{"formula": "Ta-W-Mo compound TaW4Mo", "sg": "P-3m1, No. 164", "case": "(11-20) surface, 11.2-Å-thick slab", "xc": "WC", "remark": "doubtful: it includes the strain energy of another functional's geometry", "surface energy σ [J/m^2]": 3.39}
{"formula": "ErAgTe2 (erbium silver telluride)", "sg": "P3m1, No. 156", "case": "(10-11) surface", "xc": "r2SCAN", "remark": "may be polar", "surface energy σ [J/m^2]": 0.33}
{"formula": "Sb7Te", "sg": "R3m", "case": "(0001) surface", "xc": "r2SCAN+D4", "surface energy σ [J/m^2]": 0.25}
{"formula": "Ca15ScBO48Se15(1-11) slab", "sg": "P1, No. 1", "xc": "r2SCAN", "surface energy σ [J/m^2]": 0.58}
{"formula": "KBiF4 (potassium bismuth fluoride)", "sg": "Pnma, No. 62", "case": "(001) surface", "xc": "r2SCAN", "surface energy σ [J/m^2]": 0.41}
{"formula": "Fe3Si4", "sg": "C2/m", "case": "(010) surface, 5.4 Å film", "xc": "r2SCAN", "remark": "doubtful", "surface energy σ [J/m^2]": 1.87}
{"formula": "Mg6Pt2Ag", "sg": "P-3m1", "case": "(10-10) surface, 4.0 Å film", "xc": "HSE12", "remark": "doubtful: it includes the strain energy of another functional's geometry", "surface energy σ [J/m^2]": 0.91}
{"formula": "V-Ni compound V2Ni13", "sg": "P-1, No. 2", "case": "(100) surface, 8.5-Å-thick slab", "xc": "HISS", "remark": "doubtful: it includes the strain energy of another functional's geometry", "surface energy σ [J/m^2]": 2.49}